Simulation summary

TiS5 (space group Cmcm) by rev-vdW-DF2 → unit cell volume (Z = 4) 481.8 Å³, volume per atom 20.08 Å³
cubic rubidium zinc fluoride by SevenNet-0 (machine-learned potential) → unit cell volume 73.51 Å³, number of atoms in the cell 5